Ti₄As₃ [I4̄3d, cubic] by r2SCAN meta-GGA → superconducting energy gap 1.2 meV, relative spread of the superconducting gap 19 %, London penetration length 99 nm, coherence length in the superconducting state 23 nm, γ (with electron-phonon mass enhancement) 24 mJ/(K² mol of formula units), DOS at E_F summed over both spin channels 0.81 per eV per atom
TaW [P2₁/m, monoclinic] by r2SCAN meta-GGA → superconducting energy gap 0.069 meV, London penetration length 32 nm, coherence length in the superconducting state 1400 nm, γ (with electron-phonon mass enhancement) 5.1 mJ/(K² mol of formula units), DOS at E_F summed over both spin channels 0.76 per eV per atom, unscreened plasma frequency 7.4 eV
La₃MgO [Pm3̄m, cubic] by r2SCAN meta-GGA → superconducting energy gap 0.066 meV, London penetration length 54 nm, coherence length in the superconducting state 1200 nm, γ (with electron-phonon mass enhancement) 12 mJ/(K² mol of formula units), DOS at E_F summed over both spin channels 0.71 per eV per atom, unscreened plasma frequency 4.4 eV
Ni₃Ge₄ [C2/m, monoclinic] by r2SCAN meta-GGA → superconducting energy gap 0.053 meV, London penetration length 51 nm, coherence length in the superconducting state 1500 nm, γ (with electron-phonon mass enhancement) 10 mJ/(K² mol of formula units), DOS at E_F summed over both spin channels 0.43 per eV per atom, unscreened plasma frequency 4.6 eV
MgRhB [P6222] by r2SCAN meta-GGA → superconducting energy gap 0.42 meV, relative spread of the superconducting gap 41 %, London penetration length 120 nm, coherence length in the superconducting state 95 nm, γ (with electron-phonon mass enhancement) 2.5 mJ/(K² mol of formula units), DOS at E_F summed over both spin channels 0.23 per eV per atom